Calculated properties

compound & space group & functional & result \\
\hline
tetragonal Ba2TbNbO6 & I4/m, tetragonal & LDA & cell volume 290.4 Å³; number of atoms in the cell 20 \\
tetragonal Sr2BiAsO6 & I4/m, tetragonal & GGA-PBE & unit-cell volume 280.3 Å³; number of formula units Z 2; volume per atom 14.02 Å³ \\
cubic Rh3Te4 & Fd-3m, cubic & r²SCAN & conventional cell volume (Z = 8) 1324 Å³ \\
monoclinic Ba(OH)2·H2O & Pm, monoclinic & GGA-PBEsol & conventional cell volume 81.52 Å³; number of formula units Z 1 \\
Zn3SeTe2 & P3m1 & GGA-PBEsol & unit cell volume (6 atoms) 156.5 Å³ \\
tetragonal SrPdP & I4_1md, tetragonal & r²SCAN & conventional cell volume 260.2 Å³; number of atoms in the cell 12 \\
rhombohedral YSc2Al2N5 & R3m, rhombohedral & GGA-PBEsol & unit-cell volume (hexagonal axes, 30 atoms) 319.3 Å³ \\
CsCrP2S7 & C2 & GGA-PBEsol & unit cell volume (Z = 2) 552.1 Å³ \\
LaIr2P2 & P4/nmm & r²SCAN & volume of the conventional unit cell 169.9 Å³; number of atoms in the cell 10 \\
orthorhombic Ag3Br3F & Cmcm, orthorhombic & r2SCAN+rVV10 & unit cell volume 635.6 Å³; number of atoms in the cell 28; volume per atom 22.70 Å³ \\
tetragonal MgHgSe2 & P-4m2, tetragonal & r2SCAN+rVV10 & volume of the unit cell 109.8 Å³; number of formula units Z 1 \\
tetragonal MoSnSb & P4/mbm, tetragonal & r²SCAN & unit cell volume (12 atoms) 249.1 Å³; volume per atom 20.76 Å³ \\
tetragonal Pb2SnRuO6 & P4/mmm, tetragonal & SevenNet-l3i5 (machine-learned potential) & unit-cell volume 133.7 Å³; number of atoms in the cell 10; volume per atom 13.37 Å³ \\
CsCl-type LaZn & Pm-3m, cubic & PBEsol+D3(BJ) & unit-cell volume (Z = 1) 47.52 Å³ \\
fluorite CdF2 & - & GGA-PBEsol & conventional cell volume (Z = 4) 155.4 Å³ \\
Mg2WN3 & C2/c & r²SCAN & unit cell volume 283.0 Å³; number of formula units Z 4 \\
monoclinic HfW2NbSi4 & Pm, monoclinic & r²SCAN & unit-cell volume (8 atoms) 121.0 Å³ \\
orthorhombic ZrIrIn & Pnma, orthorhombic & r²SCAN & unit cell volume (12 atoms) 236.4 Å³; volume per atom 19.70 Å³ \\
Cd4HgS3Te2 & Cm & Stillinger-Weber (force field) & volume of the unit cell (20 atoms) 563.0 Å³; volume per atom 28.15 Å³ \\
trigonal Te & P3_121, trigonal & PBEsol+D3 & unit-cell volume (3 atoms) 95.00 Å³ \\
PbZrSn2O7 & P21/m & HSE06 & unit cell volume (22 atoms) 315.6 Å³ \\
tetragonal CaYS2 & P4/mmm, tetragonal & PET-MAD-S 1.6 (machine-learned potential) & conventional cell volume 87.83 Å³; number of formula units Z 1 \\
In2AlGaO6 & R3 & GGA-PBEsol & cell volume V (hexagonal axes) 326.0 Å³; number of atoms in the cell 30; volume per atom 10.87 Å³ \\
C4H4Br2 & P-1 & rVV10 & conventional cell volume 281.2 Å³; number of formula units Z 2; volume per atom 14.06 Å³ \\